DFT results

r2SCAN with spin–orbit coupling gives FeAs₄ in C2/m, no. 12 (remark: The undoped crystal's own electrons and holes change the coefficient by 10 μV/K or more up to 10¹⁸ per cm³ at 300 K, up to 10¹⁹ at 600 K and up to 10²⁰ at 900 K, and the second set's often at heavier doping and lower temperature too. Those values hang on the gap, and on giving electrons and holes the same relaxation time. r2SCAN usually makes a gap too narrow. HSE06 gives these bands a gap of 0.66 eV) a S (undoped, τ ∝ 1/DOS, 300 K) of -53 μV/K, a S (undoped, τ ∝ 1/DOS, 600 K) of 70 μV/K and a S (undoped, τ ∝ 1/DOS, 900 K) of 93 μV/K.
HSE06 with spin–orbit coupling gives Sr₃Co(CN)₃ in P6₃/m, no. 176 a S (undoped, τ ∝ 1/DOS, 900 K) of -920 μV/K.
r2SCAN with spin–orbit coupling gives Mg₃AsN in P4/mbm, no. 127 a S (undoped, τ ∝ 1/DOS, 900 K) of -462 μV/K.